With GGA-PBEsol, we obtain for Fe3Ir2Ni5 in P3m1 a unit-cell volume of 115.8 Å³ and a number of atoms in the cell of 10.